Computed values

Within r²SCAN and r²SCAN+rVV10, MgHg2CdTe4 in I-42m is found to have a largest linear electro-optic coefficient of 13.5 pm/V, a maximum n³r of 357 pm/V and a maximum electro-optic figure of merit n³r/ε (ε along the field) of 23.7 pm/V. Sr on K's site in K2GeF6 in P-3m1 (in the growth that favours it most) was studied in r²SCAN with HSE06 band edges, where its ΔHf (EF = E_VBM + Eg/2) equals -0.70 eV. La2Rh5InSi2 in P4/mbm was studied in r2SCAN, where its L* equals 74, its color coordinate a* equals 2, its b* equals 5 and its metric chroma C*ab equals 6. trigonal CsRbSeS in P3m1 was studied in r²SCAN+rVV10, where its hole effective mass in the ab plane equals 8.9 m_0 and its mh* along c equals 0.96 m_0. tetragonal Ba₂SnAs₂ in P4/mbm was studied in r²SCAN+rVV10, where its Ba 5p PDOS per atom integrated over occupied states equals 6.0, its DOS-weighted average of E − EF over occupied Ba 5p states equals -13.99 eV, its Sn 5s PDOS per atom integrated over occupied states equals 1.8, its DOS-weighted average of E − EF over occupied Sn 5s states equals -6.85 eV, its Sn 5p PDOS per atom integrated over occupied states equals 2.9 and its DOS-weighted average of E − EF over occupied Sn 5p states equals -2.13 eV. Within r2SCAN, tetragonal BaIn₂Sn₂ in I4/mmm is found to have a principal EFG component Vzz at the Ba site of 0.70 ×10²¹ V/m², an EFG asymmetry parameter η at the Ba site of 0.00, a size of the Ba NMR quadrupolar coupling CQ of 4.00 MHz and a highest nuclear quadrupole resonance frequency of barium of 2.00 MHz. tetragonal Fr₂ZnF₅ in P4/mmm (-2% uniaxial strain along [110]) was studied in r2SCAN, where its cell volume per atom equals 22.5 Å³ per atom. Cs2K2OI2 in I4/mmm was studied in SCAN, where its formation energy from the elements equals -1.62 eV/atom. Within r²SCAN+rVV10 shifted to the HSE06 gap, hexagonal CmHBr₂ in P6₃/mmc is found to have a refractive index for 589 nm light polarised normal to the c axis of 2.17 and an index of refraction along c at a wavelength of 589 nm of 2.08. Ir2CuSn in Fm-3m was studied in r2SCAN, where its σ_abs/V for a small spherical nanoparticle in water at λ = 400–700 nm equals 17 μm²/μm³ and its σ_abs/V for a small spherical nanoparticle in water at λ = 700–1350 nm equals 6.3 μm²/μm³. orthorhombic Ba₃In₂GeSi in Imm2 was studied in r2SCAN, where its closest In–Si contact distance equals 2.70 Å, its closest In–Ge contact distance equals 2.73 Å, its closest Ba–Ge contact distance equals 3.54 Å and its closest Ba–In contact distance equals 3.55 Å. tetragonal CaAu₄Cd₂ in I4/mmm was studied in r2SCAN, where its L* equals 89, its color coordinate a* equals -4, its b* equals 6 and its metric chroma C*ab equals 7. triclinic BaRh₂F₁₂ in P-1 was studied in r²SCAN+rVV10, where its magnetization M equals 0.00 μB per atom. rhombohedral Sr₈As₃PBr₄ in R-3m was studied in r²SCAN+rVV10 shifted to the HSE06 gap, where its static index of refraction (electronic only) equals 2.30, its electronic dielectric constant equals 5.29, its refractive index at 589 nm equals 2.63, its optical anisotropy Δn in the long-wavelength limit equals 0.023, its birefringence at a wavelength of 589 nm equals 0.158 and its direct absorption onset at α = 1 μm⁻¹ equals 2.24 eV. orthorhombic Cs₄Zn₂PbGe in Amm2 was studied in r2SCAN, where its avg. Bader charge (Cs) equals 0.67 e, its avg. Bader charge (Zn) equals -0.20 e, its avg. Bader charge (Pb) equals -1.14 e and its avg. Bader charge (Ge) equals -1.12 e. Within r2SCAN, tetragonal RbBaSnNbO₆ in P4/nmm is found to have a magnetization M of 0.00 μB per atom. MoPt2-type WPt₂ was studied in r2SCAN, where its calculated band gap including spin-orbit coupling equals 0.00 eV. Within HSE06, monoclinic barium orthosilicate (Ba₂SiO₄) in P2₁/m (-2.4% biaxial strain in the (100) plane) is found to have a calculated electronic band gap of 6.17 eV. Within HSE06+SOC, p-type carriers in tetragonal Mg₂CdZnO₄ in I-42m is found to have a peak thermoelectric power factor per relaxation time at 300 K of 15 ×10¹⁰ W/(m K² s), a peak thermoelectric power factor per relaxation time at 600 K of 39 ×10¹⁰ W/(m K² s) and a peak thermoelectric power factor per relaxation time at 900 K of 51 ×10¹⁰ W/(m K² s). the hexagonal Ca₂AgAuAs₂(11-20) surface in P-6m2 (8.8 Å film) was studied in LDA, where its calculated minimum vertical band gap equals 0.586 eV. Within r2SCAN, hexagonal Ca₃Ga₄Ge₂ in P-62m is found to have a Fermi-level DOS projected onto Ca 3d orbitals (per eV per Ca atom) of 0.27, a Fermi-level DOS projected onto Ga 4s orbitals (per eV per Ga atom) of 0.13, a Fermi-level DOS projected onto Ga 4p orbitals (per eV per Ga atom) of 0.28, a Fermi-level DOS projected onto Ge 4s orbitals (per eV per Ge atom) of 0.051 and a Fermi-level DOS projected onto Ge 4p orbitals (per eV per Ge atom) of 0.27. Within HSE06, triclinic SrCo₂(PO₄)₂ in P-1 is found to have a calculated direct band gap of 4.50 eV. Within r²SCAN+rVV10, cubic Li₆CaI₈ in Fm-3m is found to have a closest Li–I contact distance of 3.01 Å and a closest Ca–I contact distance of 3.08 Å. olivine-type beryllium aluminate (partner: Ni(111)) was studied in r²SCAN+rVV10, where its r2SCAN+rVV10 work of adhesion Wad with Ni(111) equals 1.32 J/m2, its r2SCAN+rVV10 wetting ratio with Ni(111) equals 0.27 and its interface energy with Ni(111) (r2SCAN+rVV10) equals 3.56 J/m2.